CaBe2N2 (space group I4/mcm) | r2SCAN+rVV10 with the gap of HSE06, with independent particles | highest principal long-wave refractive index: 2.16 | energy of the single oscillator that stands for its dispersion: 7.5 eV
TiAgIn (space group No. 194) | r²SCAN | lattice constant a: 4.674 Å | lattice constant c: 5.900 Å | density: 8.051 g/cm³ | mean distance to the nearest neighbour: 2.782 Å | shortest distance between two atoms: 2.698 Å
TaW<sub>2</sub>S<sub>6</sub> (space group No. 8) | HSE06+D3(BJ) (remark: doubtful: the average over energy may be far from the value at the Fermi level itself, and can even change the other way) | density of states within about 0.4 eV of the Fermi level: 0.204 states/eV per atom
Y<sub>7</sub>Pd<sub>2</sub>S<sub>2</sub> (space group No. 44) | r²SCAN | mean Bader basin volume (Y): 19.5 Å³ | mean Bader basin volume (Pd): 37.4 Å³ | mean Bader basin volume (S): 28.8 Å³
RbBa<sub>4</sub>P<sub>3</sub>O (space group No. 140) | r2SCAN+rVV10 | elastic constant (C11): 67.8 GPa | elastic constant (C12): 14.4 GPa | elastic constant (C13): 19.3 GPa | elastic constant (C33): 70.3 GPa | elastic constant (C44): 18.3 GPa | elastic constant (C66): 14.7 GPa
DyRh3C (space group Pm-3m) | HSE | undoped Seebeck coefficient (300 K): -6 μV/K | undoped Seebeck coefficient (600 K): -11 μV/K | undoped Seebeck coefficient (900 K): -6 μV/K
wolframite InTaO4 (space group P2/c), -1% biaxial strain in the (001) plane | HSE | computed smallest direct gap: 5.562 eV | energy relative to the unstrained cell: 2.365 meV/atom | mean in-plane stress, positive in tension: -3.183 GPa
Nb2P5 (space group Pnma) | r²SCAN | shear modulus: 89.1 GPa | Young's modulus: 222 GPa | Poisson ratio: 0.25 | density: 5.05 g/cm³ | hydrostatic bulk modulus: 145 GPa | universal anisotropy index: 0.41
Cu4SiP8 (space group I41/a), (100) surface, ending in P over Cu, from the bulk band edges | r²SCAN | surface electron affinity: 3.69 eV
Mg<sub>3</sub>Ni<sub>6</sub>Si<sub>2</sub> (space group No. 229) | r²SCAN | reflectance (450 nm): 57 % | reflectance (550 nm): 57 % | reflectance (633 nm): 62 % | reflectance (650 nm): 62 %
Na<sub>5</sub>Pr<sub>4</sub>Si<sub>4</sub>O<sub>16</sub>F (space group No. 82), vacant fluorine site | HSE (remark: 4f levels left out) | transition level above valence band (+1/0): 4.93 eV | transition level below conduction band (+1/0): 1.31 eV | transition level above valence band (0/-1): 5.67 eV | transition level below conduction band (0/-1): 0.57 eV
Cu<sub>3</sub>VTe<sub>2</sub>Se<sub>2</sub> (space group No. 35) | r²SCAN | vibrational free energy (50 K): 29 meV/atom | vibrational free energy (100 K): 24 meV/atom | vibrational free energy (200 K): 3 meV/atom | vibrational free energy (298 K): -30 meV/atom | vibrational free energy (600 K): -172 meV/atom | vibrational free energy (1000 K): -420 meV/atom
AlTi<sub>2</sub>VO<sub>6</sub> (space group No. 1) | r2SCAN+U | Neel temperature: 60 K | mean field temperature: 358 K | Curie Weiss temperature: -233 K | magnon bandwidth: 183 meV | fastest magnon speed: 13 km/s | slowest magnon speed: 2.5 km/s
CaAlGeF (space group No. 129) | r²SCAN (remark: without LO-TO splitting) | highest zone-center phonon frequency: 365 cm⁻¹
V<sub>6</sub>PtAs (space group No. 200) | r²SCAN | density: 8.84 g/cm³
LaMnO3 (space group R-3c) | PBEsol+DMFT | largest lasting moment of a d shell in the paramagnet: 3.854 μB | largest instantaneous moment of a d shell: 3.990 μB